Simulation summary

NaLi2H3 [Immm] by r2SCAN => net magnetic moment 0.00 μB/formula unit
Sn(NH3)F2 [Cm] by HSE06+D3 => net magnetic moment 0.00 μB/formula unit
NdGaGe [P-6m2] by PBEsol (remark: not the ground state) => net magnetic moment 3.88 μB/formula unit
Ba2NdRuO6 [Fm-3m] by PBEsol+SOC (remark: doubtful: the run may have ended in a false, metastable or unconverged electronic or spin state; another spin order may be lower) => net magnetic moment 1.18 μB/formula unit
LaPtAl2Ge [I4mm] by PBE => net magnetic moment 0.00 μB/formula unit
Cs2CuF6 [I4/mmm] by HSE06 => net magnetic moment 1.00 μB/formula unit
BiNi4O8 [R-3] by r2SCAN+U => net magnetic moment 0.00 μB/formula unit
RbLu2ScO5 [P-6m2] by r2SCAN+rVV10 => net magnetic moment 0.00 μB/formula unit
CoPb2 [Fddd] by vdW-DF2 => net magnetic moment 0.05 μB/formula unit